Simulation summary

The (10-11) surface plane of intermetallic ScFe6Sn6 (space group P6/mmm) (outermost layer 2 Sn, subsurface 3 Fe) was studied in DFT (r2SCAN), where its electron work function equals 4.41 eV.
The (21-31) surface plane of intermetallic Mn2Cu3Ga (space group R-3m) was studied in DFT (r2SCAN), where its electron work function equals 4.13 eV.
The (10-11) surface plane of intermetallic ScAl3 (space group R-3m) (outermost layer a half-occupied layer of ScAl, subsurface Sc) was studied in DFT (r2SCAN), where its electron work function equals 3.79 eV.
The (100) surface of La4CoBi2 (space group I4/mmm) (9.9 Å film) was studied in DFT (r2SCAN), where its electron work function equals 2.86 eV.
The (001) surface plane of intermetallic Rh8Co (space group I4/mmm) (t_film = 7.5 Å) was studied in DFT-PBEsol (remark: not the ground state), where its electron work function equals 5.19 eV.
Within DFT (r2SCAN), the (101) surface plane of B31 MnP (outermost layer P, subsurface P and 2 Mn) is found to have an electron work function of 4.95 eV.
Within DFT (r2SCAN), the (001) surface plane of CN2OY4 (space group I4/mmm) (outermost layer Y2N2, subsurface Y2CO) is found to have an electron work function of 2.39 eV.
Within DFT (r2SCAN), the (111) surface plane of Mn3Co20B6 (manganese cobalt boride) (space group Fm-3m) (outermost layer Co, subsurface MnCo6) is found to have an electron work function of 4.66 eV.